Calculated properties

We ran HSE06 on Ba1 Li1 Mn1 O3 (space group Cmcm) and found that its sizes of the largest moments within atomic spheres (Mn) is 3.23 μB and its sizes of the largest moments within atomic spheres (O) is 0.11 μB.